DFT results

compound, symmetry, system, theory, result
BaPbHf2O6, Imm2, -, HSE06, calculated least direct gap 5.12 eV; density 9.15 g/cm³; energy above competing phases 21 meV/atom
rhombohedral K1 S2 Y1, "R-3m, rhombohedral", biaxially strained by -1.5% in the (0001) plane, PBEsol, "elastic constant C33 84.67 GPa; elastic constant C44 30.13 GPa; mean in-plane stress, positive in tension -1.660 GPa; Poisson's ratio (Hill average) 0.246; longitudinal speed of sound in a polycrystal 5.339 km/s; transverse speed of sound in a polycrystal 3.097 km/s"
rhombohedral Al2 Mg1 Se4, "R-3m, rhombohedral", -, HSE06+D3, net moment 0.00 μB per atom
Ga2SbP, P-4m2, -, PET-OMAD-S (machine-learned potential), transverse speed of sound in a polycrystal 2.606 km/s; elastic Debye temperature 299.1 K